| Formula | Symmetry | Functional | Result |
|---|---|---|---|
| AgIr2Y2 | Immm, No. 71 | DFT (r2SCAN) | EFG tensor eigenvalue Vzz for Y -6.13 ×10²¹ V/m²; yttrium electric field gradient (EFG) asymmetry parameter 0.60; EFG tensor eigenvalue Vzz for Ag 16.1 ×10²¹ V/m²; silver electric field gradient (EFG) asymmetry parameter 0.50 |
| LaBiO3 | R3c | DFT (r2SCAN) | EFG tensor eigenvalue Vzz for La 18.3 ×10²¹ V/m²; lanthanum electric field gradient (EFG) asymmetry parameter 0.00; absolute value of the nuclear quadrupole coupling constant of lanthanum 91.3 MHz; highest La NQR frequency 19.6 MHz; EFG tensor eigenvalue Vzz for Bi -48.2 ×10²¹ V/m²; bismuth electric field gradient (EFG) asymmetry parameter 0.00 |
| La4Ni3Ga | Pmm2 | DFT (r2SCAN) | EFG tensor eigenvalue Vzz for Ga 6.35 ×10²¹ V/m²; gallium electric field gradient (EFG) asymmetry parameter 0.16; absolute value of the nuclear quadrupole coupling constant of gallium 26.3 MHz; highest Ga NQR frequency 13.2 MHz |
| Sr2(O2)F2 | C2/m | DFT (r2SCAN) | EFG tensor eigenvalue Vzz for Sr 3.38 ×10²¹ V/m²; strontium electric field gradient (EFG) asymmetry parameter 0.39; absolute value of the nuclear quadrupole coupling constant of strontium 24.9 MHz; highest Sr NQR frequency 4.10 MHz; EFG tensor eigenvalue Vzz for O 30.2 ×10²¹ V/m²; oxygen electric field gradient (EFG) asymmetry parameter 0.07 |
| Cl2Cu2O4Sr2Yb | I4/mmm, No. 139 | r2SCAN+U | EFG tensor eigenvalue Vzz for Sr 0.16 ×10²¹ V/m²; strontium electric field gradient (EFG) asymmetry parameter 0.28; absolute value of the nuclear quadrupole coupling constant of strontium 1.20 MHz; highest Sr NQR frequency 0.199 MHz; EFG tensor eigenvalue Vzz for Cu 3.55 ×10²¹ V/m²; copper electric field gradient (EFG) asymmetry parameter 0.04 |
| BaGd2O4 | Fd-3m, No. 227 | DFT (r2SCAN) | EFG tensor eigenvalue Vzz for Ba 0.00 ×10²¹ V/m²; EFG tensor eigenvalue Vzz for Gd -22.2 ×10²¹ V/m²; gadolinium electric field gradient (EFG) asymmetry parameter 0.00; absolute value of the nuclear quadrupole coupling constant of gadolinium 683 MHz; highest Gd NQR frequency 341 MHz; EFG tensor eigenvalue Vzz for O -2.11 ×10²¹ V/m² |
| Ga2S4Sr | Cccm, No. 66 | DFT (r2SCAN) | EFG tensor eigenvalue Vzz for Sr 3.14 ×10²¹ V/m²; strontium electric field gradient (EFG) asymmetry parameter 0.44; absolute value of the nuclear quadrupole coupling constant of strontium 23.2 MHz; highest Sr NQR frequency 3.80 MHz; EFG tensor eigenvalue Vzz for Ga -3.34 ×10²¹ V/m²; gallium electric field gradient (EFG) asymmetry parameter 0.38 |
| Fe4Hf5Zn | P4/mmm, No. 123 | DFT (r2SCAN) | EFG tensor eigenvalue Vzz for Zn 0.30 ×10²¹ V/m²; zinc electric field gradient (EFG) asymmetry parameter 0.00; absolute value of the nuclear quadrupole coupling constant of zinc 0.884 MHz; highest Zn NQR frequency 0.265 MHz |
| AsGeS | Pnna, No. 52 | r2SCAN+rVV10 | EFG tensor eigenvalue Vzz for As -13.9 ×10²¹ V/m²; arsenic electric field gradient (EFG) asymmetry parameter 0.52; absolute value of the nuclear quadrupole coupling constant of arsenic 104 MHz; highest As NQR frequency 54.4 MHz; EFG tensor eigenvalue Vzz for S -15.9 ×10²¹ V/m²; sulfur electric field gradient (EFG) asymmetry parameter 0.44 |
| Ga9Sc2Y | P4/mmm, No. 123 | DFT (r2SCAN) | EFG tensor eigenvalue Vzz for Y 1.94 ×10²¹ V/m²; yttrium electric field gradient (EFG) asymmetry parameter 0.00; EFG tensor eigenvalue Vzz for Sc -0.48 ×10²¹ V/m²; scandium electric field gradient (EFG) asymmetry parameter 0.00; absolute value of the nuclear quadrupole coupling constant of scandium 2.54 MHz; highest Sc NQR frequency 0.543 MHz |
| CuO5Se | P212121, No. 19 | DFT (r2SCAN) | EFG tensor eigenvalue Vzz for Cu -8.78 ×10²¹ V/m²; copper electric field gradient (EFG) asymmetry parameter 0.69; absolute value of the nuclear quadrupole coupling constant of copper 46.7 MHz; highest Cu NQR frequency 25.1 MHz; EFG tensor eigenvalue Vzz for Se -33.9 ×10²¹ V/m²; selenium electric field gradient (EFG) asymmetry parameter 0.02 |
| YCoGe | P4/nmm | DFT (r2SCAN) | EFG tensor eigenvalue Vzz for Y 0.89 ×10²¹ V/m²; yttrium electric field gradient (EFG) asymmetry parameter 0.09; EFG tensor eigenvalue Vzz for Co -2.88 ×10²¹ V/m²; cobalt electric field gradient (EFG) asymmetry parameter 0.29; absolute value of the nuclear quadrupole coupling constant of cobalt 29.2 MHz; highest Co NQR frequency 6.21 MHz |
| Bi2Cs8Te | Immm, No. 71 | r2SCAN+rVV10 | EFG tensor eigenvalue Vzz for Bi -12.4 ×10²¹ V/m²; bismuth electric field gradient (EFG) asymmetry parameter 0.13; absolute value of the nuclear quadrupole coupling constant of bismuth 127 MHz; highest Bi NQR frequency 21.1 MHz; EFG tensor eigenvalue Vzz for Te 8.82 ×10²¹ V/m²; tellurium electric field gradient (EFG) asymmetry parameter 0.03 |
| Cl6NaRbTc | P-31c, No. 163 | r2SCAN+rVV10 | EFG tensor eigenvalue Vzz for Cl 15.4 ×10²¹ V/m²; chlorine electric field gradient (EFG) asymmetry parameter 0.09; absolute value of the nuclear quadrupole coupling constant of chlorine 30.5 MHz; highest Cl NQR frequency 15.3 MHz |
| Ag6Mg2Zn3 | C2/m, No. 12 | DFT (r2SCAN) | EFG tensor eigenvalue Vzz for Mg -0.76 ×10²¹ V/m²; magnesium electric field gradient (EFG) asymmetry parameter 0.61; absolute value of the nuclear quadrupole coupling constant of magnesium 3.65 MHz; highest Mg NQR frequency 1.03 MHz |
| Sr2BiV3O11 | P-1 | DFT (r2SCAN) | EFG tensor eigenvalue Vzz for Bi -11.4 ×10²¹ V/m²; bismuth electric field gradient (EFG) asymmetry parameter 0.29; absolute value of the nuclear quadrupole coupling constant of bismuth 116 MHz; highest Bi NQR frequency 19.2 MHz |
| CH9Cl2N5 | P21/c, No. 14 | r2SCAN+rVV10 | EFG tensor eigenvalue Vzz for C 2.49 ×10²¹ V/m²; carbon electric field gradient (EFG) asymmetry parameter 0.31 |
| InPtRhTi | I-4m2, No. 119 | DFT (r2SCAN) | EFG tensor eigenvalue Vzz for Ti -0.60 ×10²¹ V/m²; titanium electric field gradient (EFG) asymmetry parameter 0.00; absolute value of the nuclear quadrupole coupling constant of titanium 3.59 MHz; highest Ti NQR frequency 0.769 MHz; EFG tensor eigenvalue Vzz for Rh -3.56 ×10²¹ V/m²; rhodium electric field gradient (EFG) asymmetry parameter 0.00 |
| ScTe3Zr | C2/m, No. 12 | r2SCAN+rVV10 | EFG tensor eigenvalue Vzz for Sc -1.02 ×10²¹ V/m²; scandium electric field gradient (EFG) asymmetry parameter 0.83; absolute value of the nuclear quadrupole coupling constant of scandium 5.44 MHz; highest Sc NQR frequency 1.08 MHz; EFG tensor eigenvalue Vzz for Zr 1.96 ×10²¹ V/m²; zirconium electric field gradient (EFG) asymmetry parameter 0.68 |
| Ac2N2Se | C2/c, No. 15 | DFT (r2SCAN) | EFG tensor eigenvalue Vzz for Ac 17.0 ×10²¹ V/m²; actinium electric field gradient (EFG) asymmetry parameter 0.99; EFG tensor eigenvalue Vzz for N 5.91 ×10²¹ V/m²; nitrogen electric field gradient (EFG) asymmetry parameter 0.19; absolute value of the nuclear quadrupole coupling constant of nitrogen 2.92 MHz; highest N NQR frequency 2.33 MHz |
| Ir2NiRh | C2/m, No. 12 | DFT (r2SCAN) | EFG tensor eigenvalue Vzz for Ni 0.78 ×10²¹ V/m²; absolute value of the nuclear quadrupole coupling constant of nickel 3.05 MHz; highest Ni NQR frequency 1.61 MHz; rhodium electric field gradient (EFG) asymmetry parameter 0.98 |
| Al2Ba2Zn15 | R-3m, No. 166 | DFT (r2SCAN) | EFG tensor eigenvalue Vzz for Ba 1.00 ×10²¹ V/m²; barium electric field gradient (EFG) asymmetry parameter 0.00; absolute value of the nuclear quadrupole coupling constant of barium 5.71 MHz; highest Ba NQR frequency 2.85 MHz; EFG tensor eigenvalue Vzz for Al -1.69 ×10²¹ V/m²; aluminum electric field gradient (EFG) asymmetry parameter 0.00 |
| NiS6Ta3 | P6322, No. 182 | DFT (r2SCAN) | EFG tensor eigenvalue Vzz for Ni -0.13 ×10²¹ V/m²; nickel electric field gradient (EFG) asymmetry parameter 0.00; absolute value of the nuclear quadrupole coupling constant of nickel 0.508 MHz; highest Ni NQR frequency 0.254 MHz; EFG tensor eigenvalue Vzz for S 4.15 ×10²¹ V/m²; sulfur electric field gradient (EFG) asymmetry parameter 0.41 |
| Ag2La8Ni | C2/m, No. 12 | DFT (r2SCAN) | EFG tensor eigenvalue Vzz for Ni 1.20 ×10²¹ V/m²; nickel electric field gradient (EFG) asymmetry parameter 0.46; absolute value of the nuclear quadrupole coupling constant of nickel 4.68 MHz; highest Ni NQR frequency 2.42 MHz; EFG tensor eigenvalue Vzz for Ag 7.99 ×10²¹ V/m²; silver electric field gradient (EFG) asymmetry parameter 0.39 |